Simulation summary

Compound & Symmetry & Method & Result \\
\hline
VDyB$_4$ & Pbam & r2SCAN & energy above hull 0.0 meV/atom; states at Fermi level 0.17 per eV per atom; unenhanced Sommerfeld coefficient 2.46 mJ/(mol K²); density 7.13 g/cm³ \\
RhIrZn4Ge2 & P-6m2 & r2SCAN & energy above hull 15 meV/atom; cohesive energy 3.57 eV/atom; states at Fermi level 0.18 per eV per atom; unenhanced Sommerfeld coefficient 3.36 mJ/(mol K²); density 9.53 g/cm³; formation energy with spin-orbit coupling -0.291 eV/atom \\
Ti5WIr4 & P4/mmm & r2SCAN & energy above hull 78 meV/atom; cohesive energy 6.74 eV/atom; states at Fermi level 0.84 per eV per atom; unenhanced Sommerfeld coefficient 19.7 mJ/(mol K²); density 13.13 g/cm³; formation energy with spin-orbit coupling -0.745 eV/atom \\
Cu$_4$Pd$_2$La$_3$ & C2/m & r2SCAN & energy above hull 13 meV/atom; cohesive energy 4.40 eV/atom; states at Fermi level 0.67 per eV per atom; unenhanced Sommerfeld coefficient 14.31 mJ/(mol K²); density 7.66 g/cm³ \\
Al$_{12}$Ru$_4$U$_3$ & P6$_3$/mmc & r2SCAN & energy above hull 8 meV/atom; cohesive energy 5.02 eV/atom; states at Fermi level 0.47 per eV per atom; unenhanced Sommerfeld coefficient 21.1 mJ/(mol K²); density 7.54 g/cm³; formation energy with spin-orbit coupling -0.574 eV/atom \\
Rh$_2$Mg$_9$Y$_3$ & Immm & r2SCAN & energy above hull 98 meV/atom; cohesive energy 2.98 eV/atom; states at Fermi level 0.69 per eV per atom; unenhanced Sommerfeld coefficient 22.7 mJ/(mol K²); density 3.63 g/cm³ \\
Zn$_5$Rh$_3$ & Cmmm & r2SCAN & energy above hull 3 meV/atom; cohesive energy 3.39 eV/atom; states at Fermi level 0.25 per eV per atom; unenhanced Sommerfeld coefficient 4.72 mJ/(mol K²); density 9.86 g/cm³ \\
NiPuAs & P6$_3$/mmc & r2SCAN & energy above hull 0.0 meV/atom; cohesive energy 4.56 eV/atom; states at Fermi level 0.36 per eV per atom; unenhanced Sommerfeld coefficient 2.52 mJ/(mol K²); density 11.11 g/cm³; formation energy with spin-orbit coupling -0.950 eV/atom \\